Computed values

With r2SCAN+SOC, we obtain for MoO3 in Cmcm an intrinsic Seebeck coefficient at 900 K with DOS scattering of -924 μV K⁻¹.
With HSE06, we obtain for a S atom occupying a P lattice site paired with a Te atom occupying a P lattice site (S_P–Te_P) in zinc-blende GaP a binding energy E_b for S_P^+ + Te_P^+ ⇌ (S_P–Te_P)^2+ (positive = bound) of -0.33 eV.